We ran r2SCAN's bands fitted to HSE06's (with spin-orbit coupling) on tetragonal hafnium monosulfide (I4_1md) and found that its signed HSE06+SOC energy gap of the underlying bands (negative = overlap) is 0.14 eV.